Calculated properties

According to PET-OMAD-S (machine-learned potential), TaNbC2 (space group P4/mmm, no. 123) has a lowest optical phonon at the zone centre (negative if imaginary) of 132.1 cm⁻¹.
At the GGA-PBE level, LuBi2O4Cl (space group P4/mmm, no. 123) (ε_biax = -1.5% in the (001) plane) shows a lowest optical phonon at the zone centre (negative if imaginary) of 56.08 cm⁻¹ and a mean electronic relative permittivity of 5.412.
According to SevenNet-l3i5 (machine-learned potential), CuZn2O3 (space group I4/mmm, no. 139) has a lowest optical phonon at the zone centre (negative if imaginary) of 108.8 cm⁻¹.
At the GGA-PBEsol level, TaWC (space group P3m1) shows a lowest optical phonon at the zone centre (negative if imaginary) of 145.7 cm⁻¹, a resistivity from phonons at 300 K (in the basal plane) of 11.75 μΩ cm, a resistivity from phonons at 300 K (along c) of 9.013 μΩ cm, an electron-phonon coupling constant λ of 0.326 and an electrons' mean free path at 300 K of 10.69 nm.
According to GGA-PBEsol, Cs2GeCl6 (space group Fm-3m, no. 225) has a lowest optical phonon at the zone centre (negative if imaginary) of 50.04 cm⁻¹.
At the r²SCAN level, AlB2-type YB2 (space group P6/mmm, no. 191) (ε_biax = +1.5% in the (10-10) plane) shows a lowest optical phonon at the zone centre (negative if imaginary) of 334.7 cm⁻¹, an electron-phonon coupling constant λ of 0.434 and an electrons' mean free path at 300 K of 8.992 nm.
At the GGA-PBEsol level, Cs2NaBiCl6 (space group Fm-3m, no. 225) shows a lowest optical phonon at the zone centre (negative if imaginary) of -30.89 cm⁻¹.
At the GGA-PBE level, AlB2-type ScB2 shows a lowest optical phonon at the zone centre (negative if imaginary) of 414.5 cm⁻¹.